Simulation summary

When VF4 (Pnnm) is calculated with r²SCAN+U+rVV10 shifted to the HSE06 gap, the photon energy hν at the 1 per micron onset of direct absorption is 3.55 eV, the calculated offset of the absorption onset above the band gap is 0.15 eV, the photon energy hν at the 10 per micron onset of direct absorption is 5.49 eV, the absorption coefficient at 589 nm from direct transitions is 0.00 per μm and the ideal PCE at 0.5 μm absorber thickness (direct transitions only) is 0.6 %.